Calculations on CoGa₂Al₆ (P-62m) with DFT (r2SCAN) yield a volumetric mass density of 4.25 g/cm3, an energy above the convex hull of competing phases of 54 meV per atom, an E_coh per atom of 3.67 eV/atom and a total density of states (TDOS) at EF of 0.26 per eV per atom.